Simulation summary

compound  space group  functional  E_coh/V (DMC) [eV/Å³]
yttrium pentaborate  P2_1/c, no. 14  derived from r2SCAN and from diffusion Monte Carlo on cohesion (with LDA's fixed nodes)  0.736